We ran rev-vdW-DF2 on PtGaSe3 (space group P-3m1) and found that its magnetic moment per formula unit is 0.00 μB.
When K4GeTe4 (space group P-43n) is calculated with r²SCAN+rVV10, the total magnetic moment is 0.00 μB per formula unit.
We ran DFT (r2SCAN) on CuMnNaSe2 (space group P3m1, no. 156) and found that its net magnetisation is 0.00 μB per formula unit.
When IrCo3Ni (space group R3m) is calculated with DFT-LDA (remark: another spin order may be lower), the net moment is 5.28 μB/formula unit.
We ran DFT (r2SCAN) on Al7Be6In5N24Si6 (space group P1, no. 1) and found that its magnetic moment is 0.00 μB/formula unit.
When Au4BaK2 (space group R-3m, no. 166) is calculated with r²SCAN+rVV10, the magnetic moment is 0.00 μB/formula unit.
We ran DFT (r2SCAN) on In2O5Ta2 (space group Immm, no. 71) and found that its magnetic moment is 0.00 μB per formula unit.
When AlV14W (space group Cmmm, no. 65) is calculated with DFT (r2SCAN), the magnetic moment per formula unit is 0.00 μB.
We ran r²SCAN+rVV10 on GaNi2Pu (space group P6_3/mmc, no. 194) and found that its magnetic moment per formula unit is 0.00 μB.
When AlIrO12W2Y2 (space group P2_1, no. 4) is calculated with DFT (r2SCAN), the net moment is 0.00 μB/formula unit.
When GeMg3O5 (space group P2_1/m, no. 11) is calculated with DFT (r2SCAN), the magnetic moment is 0.00 μB per formula unit.
We ran r²SCAN+rVV10 on AgInTe2 (space group I-42d) and found that its net magnetisation per formula unit is 0.00 Bohr magnetons.
When Cd3Mg14Sr2 (space group R-3m, no. 166) is calculated with DFT (r2SCAN), the net magnetic moment is 0.00 μB/formula unit.
When FeCo3AlSi (space group Immm) is calculated with DFT (PBE), the total spin moment is 5.98 μB/formula unit.
When CuGa3Sc4 (space group Pmm2, no. 25) is calculated with DFT (r2SCAN), the total spin moment per formula unit is 1.03 μB.
We ran DFT (PBE) on Co6MnPt (space group P4/mmm, no. 123) (remark: doubtful; another spin order may be lower) and found that its net magnetic moment is 5.60 μB/formula unit.
We ran DFT (r2SCAN) on Lu2Ni2Zn (space group Immm, no. 71) and found that its net magnetic moment is 0.00 μB per formula unit.
When AlHfPt (space group P6_3/mmc, no. 194) is calculated with DFT (r2SCAN), the net moment per formula unit is 0.4 μB.
When LuRh(BO3)2 (space group R-3) is calculated with r²SCAN+rVV10, the total spin moment per formula unit is 0.00 μB.
When SnIrO4 (space group Cmmm) is calculated with DFT (r2SCAN), the total spin moment per formula unit is 0.00 μB.
When tetragonal CsN3 is calculated with r²SCAN+rVV10, the net magnetisation is 0.00 μB per formula unit.
We ran DFT (r2SCAN) on FeNbPt4 (space group C2/m, no. 12) and found that its magnetic moment is 3.23 μB per formula unit.
We ran HSE03 on MoRb4S4 (space group P-43m, no. 215) (remark: another spin order may be lower) and found that its net moment is 2.00 μB/formula unit.
We ran r²SCAN+U on NiO5Sr4 (space group R-3m, no. 166) (remark: the magnetic order is undecided) and found that its total spin moment is 2.0 μB/formula unit.